HgBeS2 (Pna21, orthorhombic) by r2SCAN => highest linear electro-optical (Pockels) coefficient 6.07 pm/V, max. electro-optic FOM (n³r) 106 pm/V, largest n³r divided by the dielectric constant along the field 7.83 pm/V
MgCdTe2 (Amm2, orthorhombic) by r2SCAN and r2SCAN+rVV10 => highest linear electro-optical (Pockels) coefficient 3.91 pm/V, max. electro-optic FOM (n³r) 54.7 pm/V, largest n³r divided by the dielectric constant along the field 6.55 pm/V
Sr3Ca3As4P2 (P-62m, hexagonal) by r2SCAN and r2SCAN+rVV10 => highest linear electro-optical (Pockels) coefficient 0.31 pm/V, max. electro-optic FOM (n³r) 4.65 pm/V, largest n³r divided by the dielectric constant along the field 0.48 pm/V
InAlN2 (Pmc21, orthorhombic) by r2SCAN => highest linear electro-optical (Pockels) coefficient 1.44 pm/V, max. electro-optic FOM (n³r) 17.9 pm/V, largest n³r divided by the dielectric constant along the field 1.63 pm/V
Mg4ZnSe5 (R3m) by r2SCAN and r2SCAN+rVV10 => highest linear electro-optical (Pockels) coefficient 1.10 pm/V, max. electro-optic FOM (n³r) 11.1 pm/V, largest n³r divided by the dielectric constant along the field 1.52 pm/V
LiBF4 (P3121) by r2SCAN => highest linear electro-optical (Pockels) coefficient 0.09 pm/V, max. electro-optic FOM (n³r) 0.20 pm/V, largest n³r divided by the dielectric constant along the field 0.05 pm/V
BiO(IO3) (Pca21, orthorhombic) by r2SCAN and r2SCAN+rVV10 => highest linear electro-optical (Pockels) coefficient 8.05 pm/V, max. electro-optic FOM (n³r) 105 pm/V, largest n³r divided by the dielectric constant along the field 3.07 pm/V
Al2SiS (I-42d) by r2SCAN => highest linear electro-optical (Pockels) coefficient 1.82 pm/V, max. electro-optic FOM (n³r) 46.0 pm/V, largest n³r divided by the dielectric constant along the field 3.84 pm/V
BaTiTeO6 (P312) by r2SCAN => highest linear electro-optical (Pockels) coefficient 4.29 pm/V, max. electro-optic FOM (n³r) 34.1 pm/V, largest n³r divided by the dielectric constant along the field 2.37 pm/V
Ca4Al6O12(SO4) (I-4, tetragonal) by r2SCAN => highest linear electro-optical (Pockels) coefficient 0.96 pm/V, max. electro-optic FOM (n³r) 3.72 pm/V, largest n³r divided by the dielectric constant along the field 0.50 pm/V
Sr3P4 (Fdd2, orthorhombic) by r2SCAN and r2SCAN+rVV10 => highest linear electro-optical (Pockels) coefficient 1.19 pm/V, max. electro-optic FOM (n³r) 29.6 pm/V, largest n³r divided by the dielectric constant along the field 2.15 pm/V
Cu3VTe3S (R3m) by r2SCAN => highest linear electro-optical (Pockels) coefficient 1.16 pm/V, max. electro-optic FOM (n³r) 33.0 pm/V, largest n³r divided by the dielectric constant along the field 3.24 pm/V
Cd3BeS4 (I-42m) by r2SCAN => highest linear electro-optical (Pockels) coefficient 2.83 pm/V, max. electro-optic FOM (n³r) 35.9 pm/V, largest n³r divided by the dielectric constant along the field 3.96 pm/V